Task: estimate the DFT (r2SCAN) result for hexagonal HfIrGe (P-62m).
Answer: absorption cross section per particle volume (C<sub>abs</sub>/V) for a small sphere immersed in water, 400 to 700 nm 7.7 μm²/μm³ and absorption cross section per particle volume (C<sub>abs</sub>/V) for a small sphere immersed in water, 700 to 1350 nm 3.6 μm²/μm³